DFT results

formula & symmetry & functional & result \\
\hline
Pb$_{3}$S$_{2}$Sn$_{2}$Te$_{3}$ & C2 & PBEsol & unit cell volume (20 atoms) 589.4 Å³ \\
IrHgO$_{4}$ (iridium mercury oxide) & P2/m & PBEsol & unit cell volume 85.06 Å³; number of atoms in the cell 6 \\